Computed values

optB88-vdW predicts that the neutral point defect Cu$_{\mathrm{i}}$ in HfSTe (P2$_1$/m, no. 11) (pure-element reservoirs, 24-atom supercell) (remark: doubtful: it includes the strain energy of another functional's geometry) has a formation energy of 0.74 eV.
DFT-PBEsol predicts that the neutral point defect N$_{\mathrm{i}}$ in Sn$_2$AlMgSr (I$\bar{4}$m2, no. 119) (pure-element reservoirs, 45-atom supercell) has a formation energy of -0.24 eV.
r²SCAN+D3(BJ) predicts that the neutral point defect V$_{\mathrm{Al}}$ (site 1 of 5) in Al$_5$PAs$_2$Sb$_2$ (R3m, no. 160) (pure-element reservoirs, 40-atom supercell) (remark: doubtful) has a formation energy of 3.47 eV.